{"compound": "MgSc2Zn", "space_group": "Fm-3m", "method": "PBEsol", "unit cell volume [Å³]": 319.1, "number of atoms in the cell": 16}